Calculated properties

| formula | space group | theory | result | measured |
|---|---|---|---|---|
| Cu5Ni2O7 | C2/m, No. 12 | r2SCAN | density 6.60 g/cm³; energy above competing phases 48 meV/atom; cohesive energy 4.31 eV/atom | - |
| Ag2Cs3LiTe3 | Pmmn, No. 59 | r2SCAN+rVV10 | density 5.35 g/cm³; energy above competing phases 20 meV/atom; cohesive energy 2.90 eV/atom | - |
| NbO4Sc | P21/c, No. 14 | r2SCAN | density 4.70 g/cm³; energy above competing phases 38 meV/atom; cohesive energy 6.96 eV/atom | - |
| As6Pd5Ti6 | Amm2, No. 38 | r2SCAN | density 7.65 g/cm³; energy above competing phases 51 meV/atom; cohesive energy 4.67 eV/atom; states at Fermi level 0.08 per eV per atom | - |
| Al2CaO6Th | Pmn21, No. 31 | r2SCAN | density 6.68 g/cm³; energy above competing phases 27 meV/atom; cohesive energy 6.78 eV/atom | - |
| CrCuSe2 | R3m, No. 160 | PBE | density 5.86 g/cm³; energy above competing phases 59 meV/atom; cohesive energy 3.58 eV/atom | - |
| Sr2Te3U | C2/m, No. 12 | PBE | density 6.29 g/cm³; energy above competing phases 129 meV/atom; cohesive energy 4.01 eV/atom; states at Fermi level 0.74 per eV per atom | - |
| rhombohedral O3PbZr | R3m, No. 160 | r2SCAN | density 7.81 g/cm³; energy above competing phases 34 meV/atom; cohesive energy 6.12 eV/atom | O3PbZr (Pbam): density = 8.3 g/cm³ |
| Bi4Ce3Pt3 | I-43d, No. 220 | r2SCAN+rVV10 | density 12.37 g/cm³ | - |
| Ba4IrPt3 | P-3m1, No. 164 | r2SCAN | density 9.10 g/cm³; energy above competing phases 67 meV/atom; cohesive energy 4.72 eV/atom; states at Fermi level 0.42 per eV per atom | - |
| KNiIO6 | P312 | r2SCAN+rVV10 | density 4.21 g/cm³; energy above competing phases -8 meV/atom; cohesive energy 3.62 eV/atom | - |
| Ca2Ge2Ni3Si2 | Cmcm, No. 63 | r2SCAN | density 5.13 g/cm³; energy above competing phases 43 meV/atom; cohesive energy 4.49 eV/atom; states at Fermi level 0.47 per eV per atom | - |
| Cs2Mg3Nb2S9 | P1 | r2SCAN | density 2.71 g/cm³; energy above competing phases 86 meV/atom | - |
| LiLuBr4 | P2/c | r2SCAN+rVV10 | density 4.99 g/cm³; energy above competing phases 21 meV/atom; cohesive energy 3.95 eV/atom | - |
| Au4CaCd2 | I4/mmm, No. 139 | r2SCAN+rVV10 | density 12.53 g/cm³; energy above competing phases -18 meV/atom; cohesive energy 3.35 eV/atom; states at Fermi level 0.27 per eV per atom | - |
| CsScO2 | R3m | PBEsol | density 5.53 g/cm³ | - |